First-principles data

According to HSE06, Cs₂AgVS₄ in Fddd has a calculated min. direct gap of 2.60 eV and a calculated band gap in the presence of spin-orbit coupling of 2.41 eV.
At the GGA-PBEsol level, PtNiGeSi in Pmm2 shows an isotropic aggregate V_S of 2.341 km s⁻¹ and an elastic Debye temperature θ_D of 327.5 K.
According to r²SCAN, CoGe2 in I4/mcm (remark: without LO-TO splitting) has a maximum zone-center phonon frequency (no LO-TO splitting) of 323 cm⁻¹.
At the r²SCAN level, Li₂MgMn₂O₆ in C222₁ shows a cell volume per atom of 9.6 Å³ per atom.